First-principles data

Task: estimate the r2SCAN result for a (010) slab of rubidium phosphate (Rb3PO4) (space group Pnma) (top layer Rb, then O, from the bulk band edges).
Answer: surface ionization potential 3.68 eV

Task: estimate the r2SCAN result for HfGeTe (space group P4/nmm).
Answer: elastic tensor component C11 174 GPa, elastic tensor component C12 40.8 GPa, elastic tensor component C13 14.2 GPa, elastic tensor component C33 24.7 GPa, elastic tensor component C44 18.7 GPa and elastic tensor component C66 71.5 GPa

Task: estimate the SevenNet-0 (machine-learned potential) result for NiCo3W3NbGe4 (space group Pm).
Answer: heat of formation -0.20 eV atom⁻¹

Task: estimate the r2SCAN result for the Sc-Ti-Ag compound ScTiAg (space group Cmcm).
Answer: density of states at the Fermi level 0.80 per eV per atom